Computed values

r²SCAN run on LaPdAgGe2 in I-4m2, no. 119 finished: elastic constant (C11) = 161 GPa, elastic constant (C12) = 55.2 GPa, elastic constant (C13) = 84.3 GPa, elastic constant (C33) = 150 GPa, elastic constant (C44) = 55.5 GPa, elastic constant (C66) = 40.2 GPa
r²SCAN run on O0.7143Nb0.2857 glass, Hf_Nb defect, averaged over sites, EF = E_VBM, μ_Hf from hcp Hf and μ_Nb from bcc Nb (remark: the same calculation in HSE06 failed its lab check; a learned potential made the glass) finished: formation energy (charge 0) = -0.03 eV, formation energy (charge -1) = 0.39 eV, formation energy (charge -2) = 3.61 eV
r2SCAN and r2SCAN+rVV10 run on AgAlSe2 in P-4m2, no. 115 (remark: signs depend on the cell's orientation) finished: ions' part of the Pockels coefficient (r51) = 1.02 pm/V, ions' part of the Pockels coefficient (r13) = 0.36 pm/V
HSE06 run on Rh3Zn2In in P4/mmm, no. 123 finished: density of states within about 0.2 eV of the Fermi level = 0.286 states/eV per atom, shear modulus (Hill average) = 86.45 GPa, Young's modulus (Hill average) = 223.8 GPa, elastic constant C11 = 264.8 GPa, elastic constant C12 = 135.8 GPa, elastic constant C13 = 139.7 GPa
r2SCAN with HSE06 band edges run on NaPr(SeO4)2 in P-1, no. 2, Ho_Pr defect (remark: 4f levels left out) finished: transition level above valence band (0/-2) = 4.13 eV, transition level below conduction band (0/-2) = 1.65 eV
r²SCAN run on zinc-blende BAs (remark: no self-trapped carrier was found) finished: hole self-trapping energy = 0.00 eV
r2SCAN+rVV10 with HSE06 band edges run on Bi3SbTe6 in R-3m, no. 166, As_Te defect, 6c site (0, 0, 0.21), most favorable growth conditions for this defect finished: formation energy with Fermi level in mid gap = 0.38 eV
r2SCAN+D4 run on AsTeSe4 in C2/m, no. 12 finished: density = 5.69 g/cm³, energy above competing phases = 78 meV/atom, states at Fermi level = 0.46 per eV per atom
HSE06 run on RbMnBr4 in C2/c, no. 15 finished: sizes of the largest moments within atomic spheres (Mn) = 3.98 μB
r2SCAN+rVV10 run on Ta10TeSe3 in P4mm, no. 99 finished: states at Fermi level with spin-orbit coupling = 0.63 per eV per atom
r²SCAN run on Sr4Cu3Ag in Pmm2, no. 25 finished: wavelength (dip in reflectance) = 400 nm, reflectance (dip in reflectance) = 42 %
PET-OMAD-S (machine-learned potential) run on HfNi5 in Cmmm, +3% biaxial strain in the (100) plane, other dimensions held (remark: without LO-TO splitting) finished: highest zone-center phonon = 236 cm⁻¹
an independent-particle absorption spectrum (r2SCAN+rVV10, shifted to HSE06's gap) run on orthorhombic Sr2Si finished: calculated height of the onset of absorption above the band gap = 0.03 eV, birefringence at 589 nm = 0.812, refractive index at 589 nm = 4.14
BEEF-vdW run on Ba2In2O5 in P4/mmm, Ge substituting for In, 25% Ge (remark: doubtful) finished: net spin moment of the cell = 0.125 μB, largest spin moment on one atom = 0.028 μB
r2SCAN+rVV10 run on Na (100) [Im-3m]/Na3P (0001) [P63/mmc] finished: shortest distance across = 2.93 Å, interface dipole = 1.00 eV
LDA run on CoRh2Ni in I-4m2, no. 119 finished: density of states within about 0.2 eV of the Fermi level = 1.845 states/eV per atom, mean Fermi velocity = 2.346 10⁵ m/s, spin polarisation near the Fermi level = -8.07 %, largest spin moment on one atom = 1.383 μB